{"compound": "tetragonal Zr2N2O", "space_group": "I4/mmm, #139", "method": "SevenNet-0 (machine-learned potential)", "volume of the conventional unit cell (Z = 2) [Å³]": 182.8}
{"compound": "InNi4", "space_group": "Immm", "method": "GGA-PBEsol", "volume of the conventional unit cell [Å³]": 121.5, "number of formula units Z": 2}
{"compound": "orthorhombic Lu2B3C", "space_group": "Imm2, #44", "method": "GGA-PBEsol", "volume of the conventional unit cell [Å³]": 122.6, "number of formula units Z": 2, "volume per atom [Å³]": 10.22}
{"compound": "monoclinic CaRu2O5", "space_group": "C2/c, #15", "method": "r²SCAN", "volume of the conventional unit cell (Z = 4) [Å³]": 346.6}
{"compound": "Ag2CuAsSe4", "space_group": "I-4", "method": "r²SCAN+D3(BJ)", "volume of the conventional unit cell [Å³]": 381.8, "number of atoms in the cell": 16, "volume per atom [Å³]": 23.86}
{"compound": "tetragonal ordered GeS0.25Se0.75", "space_group": "P4/mmm, #123", "method": "GGA-PBEsol", "volume of the conventional unit cell (8 atoms) [Å³]": 167.3}
{"compound": "monoclinic Th(AsO4)Br", "space_group": "C2/m, #12", "method": "r²SCAN", "volume of the conventional unit cell (28 atoms) [Å³]": 494.5}
{"compound": "orthorhombic LiSr7Cu24O32", "space_group": "Cmm2, #35", "method": "r²SCAN+U", "volume of the conventional unit cell (Z = 2) [Å³]": 1682}
{"compound": "orthorhombic Sc4BiTe3", "space_group": "Pmmm, #47", "method": "r²SCAN", "volume of the conventional unit cell (8 atoms) [Å³]": 207.9}
{"compound": "trigonal Zn2Cd4SeTe5", "space_group": "P3m1, #156", "method": "revPBE0", "volume of the conventional unit cell [Å³]": 391.7, "number of atoms in the cell": 12, "volume per atom [Å³]": 32.64}
{"compound": "tetragonal Fe8Al", "space_group": "I4/mmm, #139", "method": "r²SCAN", "volume of the conventional unit cell (18 atoms) [Å³]": 214.9}
{"compound": "Ga2TiS4", "space_group": "P3m1", "method": "HSE", "volume of the conventional unit cell [Å³]": 166.4, "number of formula units Z": 1}